First-principles data

| Formula | Symmetry | Case | experimental value | Theory | Remark | Result |
|---|---|---|---|---|---|---|
| LaRhPdSbAs | P4/nmm | - | - | DFT (r2SCAN) | - | energy above hull (E_hull) 60 meV per atom; cohesive energy of the solid 4.77 eV/atom; D(E_F) 0.39 per eV per atom; Sommerfeld constant without mass enhancement 4.55 mJ/(mol K²); crystal density 8.74 g/cm3; energy of formation including the spin-orbit interaction -0.984 eV/atom |
| Sr6RhPt | P-31c | - | - | DFT (r2SCAN) | - | energy above hull (E_hull) 1 meV per atom; cohesive energy of the solid 3.11 eV/atom; D(E_F) 0.59 per eV per atom; Sommerfeld constant without mass enhancement 11.20 mJ/(mol K²); crystal density 4.10 g/cm3; energy of formation including the spin-orbit interaction -0.357 eV/atom |
| Sc3FeGa3Ge2 | P-62m | - | - | DFT (r2SCAN) | - | energy above hull (E_hull) 18 meV per atom; cohesive energy of the solid 4.30 eV/atom; D(E_F) 0.24 per eV per atom; Sommerfeld constant without mass enhancement 5.13 mJ/(mol K²); crystal density 5.94 g/cm3 |
| HfVGa (1 0 0) | P4/nmm | 3.7 Å film | - | PBEsol+DMFT | - | coefficient of the T-linear term in the electronic heat capacity 14.754 mJ/(mol K²) |
| TlGe3TaO9 | P-6c2 | - | - | DFT (r2SCAN) | - | lattice vibrational entropy at 50 K 50 J/(mol K); lattice vibrational entropy at 100 K 116 J/(mol K); lattice vibrational entropy at 200 K 234 J/(mol K); lattice vibrational entropy at 298 K 326 J/(mol K); lattice vibrational entropy at 600 K 529 J/(mol K); lattice vibrational entropy at 1000 K 697 J/(mol K) |
| CeCo2GeN | Cmcm | - | - | DFT (r2SCAN) | - | energy above hull (E_hull) 29 meV per atom; cohesive energy of the solid 5.11 eV/atom; D(E_F) 0.62 per eV per atom; Sommerfeld constant without mass enhancement 7.35 mJ/(mol K²); crystal density 8.29 g/cm3 |
| SrMgZnGe2 | I-4m2 | - | - | DFT (r2SCAN) | - | energy above hull (E_hull) 16 meV per atom; cohesive energy of the solid 3.02 eV/atom; D(E_F) 0.23 per eV per atom; Sommerfeld constant without mass enhancement 2.70 mJ/(mol K²); crystal density 4.94 g/cm3 |
| Ni4SnAs3 | Imm2 | - | - | DFT (r2SCAN) | - | energy above hull (E_hull) 11 meV per atom; cohesive energy of the solid 4.09 eV/atom; D(E_F) 0.41 per eV per atom; Sommerfeld constant without mass enhancement 7.76 mJ/(mol K²); crystal density 8.16 g/cm3; energy of formation including the spin-orbit interaction -0.280 eV/atom |
| Nb4W3Rh | Pmmm | - | - | DFT (r2SCAN) | - | energy above hull (E_hull) 58 meV per atom; cohesive energy of the solid 7.01 eV/atom; D(E_F) 0.63 per eV per atom; Sommerfeld constant without mass enhancement 11.92 mJ/(mol K²); crystal density 12.8 g/cm3; energy of formation including the spin-orbit interaction -0.120 eV/atom |
| Hf2CBi | P63/mmc | - | - | DFT (r2SCAN) | - | energy above hull (E_hull) 28 meV per atom; cohesive energy of the solid 6.32 eV/atom; D(E_F) 0.41 per eV per atom; Sommerfeld constant without mass enhancement 3.84 mJ/(mol K²); crystal density 13.23 g/cm3; energy of formation including the spin-orbit interaction -0.647 eV/atom |
| Co8Al (0 0 1) | I4/mmm | 7.0 Å film | - | PBEsol+DMFT | - | coefficient of the T-linear term in the electronic heat capacity 253.89 mJ/(mol K²) |
| triiron boride (Fe3B) | I-42m | - | - | PBEsol+DMFT | - | coefficient of the T-linear term in the electronic heat capacity 43.16 mJ/(mol K²) |
| Fe50Ta50 metallic glass | - | - | - | DFT (r2SCAN) | a learned potential made the glass | S_vib(300 K) 4.22 k_B per atom; energy of zero-point motion 29.7 meV per atom |
| Hf2MoSi2 | P4/mbm | - | - | DFT (r2SCAN) | - | energy above hull (E_hull) 0.0 meV per atom; cohesive energy of the solid 6.35 eV/atom; D(E_F) 0.27 per eV per atom; Sommerfeld constant without mass enhancement 3.20 mJ/(mol K²); crystal density 10.19 g/cm3; energy of formation including the spin-orbit interaction -0.816 eV/atom |
| KTi7C26S14 | P3 | - | - | r²SCAN+rVV10, harmonic, at constant volume | - | harmonic heat capacity C_V at 298 K (r2SCAN) 706 J/(mol K) |
| Ba5ZnIn4 | P4/mmm | - | - | DFT (r2SCAN) | - | energy above hull (E_hull) 64 meV per atom; cohesive energy of the solid 2.57 eV/atom; D(E_F) 0.77 per eV per atom; Sommerfeld constant without mass enhancement 18.3 mJ/(mol K²); crystal density 5.31 g/cm3 |
| NbPt2 | Immm | +0.8% biaxial strain in the (001) plane | - | PBEsol+DMFT | - | coefficient of the T-linear term in the electronic heat capacity 4.224 mJ/(mol K²) |
| SrN2 | I4/mmm | - | - | DFT (r2SCAN) | - | lattice vibrational entropy at 50 K 5.1 J/(mol K); lattice vibrational entropy at 100 K 20.1 J/(mol K); lattice vibrational entropy at 200 K 51.0 J/(mol K); lattice vibrational entropy at 298 K 73.8 J/(mol K); lattice vibrational entropy at 600 K 119.1 J/(mol K); lattice vibrational entropy at 1000 K 154.8 J/(mol K) |
| Sc3PdAg2 | P4/mmm | - | - | PBEsol+DMFT | - | coefficient of the T-linear term in the electronic heat capacity 12.180 mJ/(mol K²) |
| Y2VO5 | C2/c | - | - | r²SCAN+U | - | lattice vibrational entropy at 50 K 10.4 J/(mol K); lattice vibrational entropy at 100 K 40.8 J/(mol K); lattice vibrational entropy at 200 K 108.0 J/(mol K); lattice vibrational entropy at 298 K 164.8 J/(mol K); lattice vibrational entropy at 600 K 285.6 J/(mol K); lattice vibrational entropy at 1000 K 383.2 J/(mol K) |
| MoCoFe2 | P4/mmm | - | - | PBEsol+DMFT | - | coefficient of the T-linear term in the electronic heat capacity 20.340 mJ/(mol K²) |
| SrMgPtZn2 | Imm2 | - | - | DFT (r2SCAN) | - | energy above hull (E_hull) 47 meV per atom; cohesive energy of the solid 2.95 eV/atom; D(E_F) 0.41 per eV per atom; Sommerfeld constant without mass enhancement 4.90 mJ/(mol K²); crystal density 6.87 g/cm3; energy of formation including the spin-orbit interaction -0.505 eV/atom |
| amorphous Si74Y15Ge11 oxide | - | - | - | r²SCAN+rVV10 | a learned potential made the glass | S_vib(300 K) 1.90 k_B per atom; energy of zero-point motion 95.9 meV per atom |
| La3Sb2S | Immm | - | - | r²SCAN+rVV10 | - | energy above hull (E_hull) 37 meV per atom; cohesive energy of the solid 5.36 eV/atom; D(E_F) 0.34 per eV per atom; Sommerfeld constant without mass enhancement 4.86 mJ/(mol K²); crystal density 6.06 g/cm3; energy of formation including the spin-orbit interaction -1.801 eV/atom |
| RuAl2 | I4/mmm | - | - | PBEsol+DMFT | - | coefficient of the T-linear term in the electronic heat capacity 0.657 mJ/(mol K²) |
| Mg2WN3 | C2/c | - | - | DFT (r2SCAN) | - | energy above hull (E_hull) 137 meV per atom; cohesive energy of the solid 5.23 eV/atom; D(E_F) 0.07 per eV per atom; Sommerfeld constant without mass enhancement 0.96 mJ/(mol K²); crystal density 6.44 g/cm3; energy of formation including the spin-orbit interaction -0.929 eV/atom |
| PtPd2Cu6 | C2/m | - | - | PBEsol+DMFT | - | coefficient of the T-linear term in the electronic heat capacity 6.516 mJ/(mol K²) |
| α-titanium (Ti) | P63/mmc | -1% uniaxial strain along [0001] | unstrained Ti (P63/mmc): Sommerfeld coefficient 3.38 mJ/(mol K²) | PBEsol+DMFT | - | coefficient of the T-linear term in the electronic heat capacity 2.586 mJ/(mol K²) |
| Au3In2 with Ni substituted for 4 of the 12 Au atoms and Sn for 1 of the 8 In atoms | - | - | - | DFT (r2SCAN) | - | excess volume relative to the pure elements -3.29 %; formation energy (E_form) -0.179 eV/atom; energy above the convex hull of competing phases 0.035 eV/atom |
| FePd8Al2 | C2/m | - | - | DFT (r2SCAN) | - | energy above hull (E_hull) 35 meV per atom; cohesive energy of the solid 4.55 eV/atom; D(E_F) 0.46 per eV per atom; Sommerfeld constant without mass enhancement 12.0 mJ/(mol K²); crystal density 10 g/cm3 |
| MnPt5Si | P4/mmm | - | - | DFT (r2SCAN) | - | energy above hull (E_hull) 6 meV per atom; cohesive energy of the solid 5.81 eV/atom; D(E_F) 0.55 per eV per atom; Sommerfeld constant without mass enhancement 9.03 mJ/(mol K²); crystal density 16.48 g/cm3; energy of formation including the spin-orbit interaction -0.593 eV/atom |
| Ti6In2N | P-3m1 | - | - | PBEsol+DMFT | - | coefficient of the T-linear term in the electronic heat capacity 38.736 mJ/(mol K²) |